We ran r2SCAN+rVV10 on monoclinic P4O6S (No. 14) and found that its electron effective mass at 3° from the normal to the ab plane is 1.4 m₀, its electron effective mass in a direction tilted 3 degrees from the a axis is 1.9 m₀ and its electron m* (∥ b) is 4.7 m₀.
We ran r2SCAN+rVV10 on trigonal RbTlIrCl6 (No. 149) and found that its electron effective mass along c is 33 m₀.
When triclinic Na7In3Se8 (No. 2) is calculated with r2SCAN+rVV10, the electron effective mass m_e* at 13° to [01−1] is 0.21 m₀, the electron effective mass m_e* at 27° to [1−1−1] is 0.22 m₀ and the electron effective mass m_e* at 21° to [111] is 0.25 m₀.
We ran DFT (r2SCAN) on trigonal AcPdTeO6 (No. 163) and found that its effective mass of conduction electrons within the a–b plane is 3.2 m₀ and its electron effective mass along c is 7.1 m₀.
We ran r2SCAN+rVV10 on monoclinic Na2PmErTe4 (No. 10) and found that its electron m* (∥ b) is 0.39 m₀, its electron effective mass in a direction tilted 9 degrees from the a axis is 0.44 m₀ and its electron effective mass at 9° from the normal to the ab plane is 0.67 m₀.
We ran DFT (r2SCAN) on monoclinic Na2Li2CeO4 (No. 12) and found that its electron m* (∥ b) is 7.7 m₀.
When Sc2CI2 (P-3m1) is calculated with r2SCAN+rVV10, the effective mass of conduction electrons within the a–b plane is 0.42 m₀ and the electron effective mass along c is 5.4 m₀.
We ran DFT (r2SCAN) on Ca3GeN3 (R-3) and found that its effective mass of conduction electrons within the a–b plane is 0.73 m₀ and its electron effective mass along c is 1.4 m₀.
When triclinic C4H12O6P2 (No. 2) is calculated with r2SCAN+rVV10, the electron effective mass m_e* at 31° to [1−11] is 0.83 m₀, the electron effective mass at 21° from the normal to the ab plane is 0.86 m₀ and the electron effective mass m_e* at 14° to [110] is 2.2 m₀.
When monoclinic CuTe2Br (No. 14) is calculated with r2SCAN+rVV10, the electron effective mass at 14° from the normal to the ab plane is 0.54 m₀, the electron m* (∥ b) is 0.67 m₀ and the electron effective mass in a direction tilted 14 degrees from the a axis is 1.9 m₀.
We ran r2SCAN+rVV10 on C10H12IN5O3 (P21) and found that its conduction-band effective mass at 2° from the c axis is 12 m₀ and its electron m* (∥ b) is 14 m₀.
We ran r2SCAN+U on monoclinic SrCoNbO5 (No. 15) and found that its electron effective mass in a direction tilted 18 degrees from the a axis is 7.2 m₀ and its electron effective mass at 18° from the normal to the ab plane is 9.9 m₀.
When triclinic C6H13Cl2NO2PtS (No. 2) is calculated with r2SCAN+rVV10, the effective mass of conduction electrons along a direction inclined 21° to the reciprocal lattice vector a* is 0.86 m₀, the electron effective mass m_e* at 17° to [1−1−1] is 4.1 m₀ and the electron effective mass m_e* at 15° to [11−1] is 16 m₀.
When tetragonal CaCu2S2 (No. 141) is calculated with DFT (r2SCAN), the effective mass of conduction electrons within the a–b plane is 0.30 m₀ and the electron effective mass along c is 0.47 m₀.
We ran DFT (r2SCAN) on rhombohedral NaTl2AgF6 (No. 146) and found that its effective mass of conduction electrons within the a–b plane is 1.1 m₀ and its electron effective mass along c is 1.6 m₀.
We ran r2SCAN+U on Na2VO(SO4)2 (P212121) and found that its m_e* along a is 5.2 m₀.
We ran r2SCAN+rVV10 on K3CeY2S6 (C2/m) and found that its electron m* (∥ b) is 0.74 m₀, its electron effective mass in a direction tilted 7 degrees from the a axis is 0.75 m₀ and its electron effective mass at 7° from the normal to the ab plane is 0.79 m₀.
When tetragonal Li2CuScO4 (No. 119) is calculated with DFT (r2SCAN), the effective mass of conduction electrons within the a–b plane is 0.44 m₀.
We ran DFT (r2SCAN) on orthorhombic CaYAuS3 (No. 63) and found that its m_e* along a is 0.48 m₀, its electron effective mass along c is 0.85 m₀ and its electron m* (∥ b) is 0.93 m₀.
We ran r2SCAN+rVV10 on triclinic C20H10F2N2O2 (No. 2) and found that its electron effective mass m_e* at 14° to [110] is 2.0 m₀ and its electron effective mass m_e* at 11° to [101] is 4.7 m₀.
We ran r2SCAN+rVV10 on monoclinic C5H3N3OS (No. 15) and found that its electron effective mass m_e* at 10° to [10−1] is 1.3 m₀, its electron m* (∥ b) is 1.8 m₀ and its effective mass of conduction electrons along a direction inclined 25° to the reciprocal lattice vector a* is 3.2 m₀.
We ran DFT (r2SCAN) on rhombohedral Na4In3GaS8 (No. 166) and found that its effective mass of conduction electrons within the a–b plane is 0.38 m₀ and its electron effective mass along c is 0.51 m₀.
We ran r2SCAN+U on RbWF6 (P-1) and found that its electron effective mass m_e* at 16° to [1−10] is 13 m₀, its electron effective mass m_e* at 17° to [110] is 14 m₀ and its electron effective mass at 6° from the normal to the ab plane is 50 m₀.
When rhombohedral Na3Y3TcO8 (No. 166) is calculated with DFT (r2SCAN), the effective mass of conduction electrons within the a–b plane is 3.7 m₀ and the electron effective mass along c is 9.6 m₀.
When monoclinic C5H10ErNO8 (No. 4) is calculated with r2SCAN+rVV10, the electron effective mass in a direction tilted 2 degrees from the a axis is 4.5 m₀, the electron m* (∥ b) is 8.5 m₀ and the electron effective mass at 2° from the normal to the ab plane is 22 m₀.
When monoclinic Li4PdCrO6 (No. 5) is calculated with DFT (r2SCAN), the electron effective mass m_e* at 10° to [10−1] is 7.3 m₀, the electron effective mass m_e* at 10° to [101] is 16 m₀ and the electron m* (∥ b) is 16 m₀.
When monoclinic Sr2LaNbO6 (No. 12) is calculated with DFT (r2SCAN), the electron m* (∥ b) is 0.63 m₀, the electron effective mass along c is 0.85 m₀ and the electron effective mass m* parallel to the reciprocal axis a* is 13 m₀.
We ran r2SCAN+rVV10 on C5H5Cl2CuNO (P21/c) and found that its electron m* (∥ b) is 15 m₀ and its electron effective mass m_e* at 22° to [101] is 15 m₀.
When monoclinic barium cerium(IV) phosphate (No. 15) is calculated with DFT (r2SCAN), the electron effective mass along c is 34 m₀.
We ran DFT (r2SCAN) on theta-alumina (No. 12) and found that its conduction-band effective mass at 36° from the c axis is 0.39 m₀, its electron m* (∥ b) is 0.40 m₀ and its effective mass of conduction electrons along a direction inclined 36° to the reciprocal lattice vector a* is 0.41 m₀.
When monoclinic RbBaScSi3O9 (No. 14) is calculated with DFT (r2SCAN), the electron m* (∥ b) is 0.43 m₀ and the electron effective mass perpendicular to that direction is 0.62 m₀.
We ran DFT (r2SCAN) on monoclinic K3Er(SO4)3 (No. 7) and found that its effective mass of conduction electrons along a direction inclined 6° to the reciprocal lattice vector a* is 0.62 m₀, its conduction-band effective mass at 6° from the c axis is 0.64 m₀ and its electron m* (∥ b) is 0.77 m₀.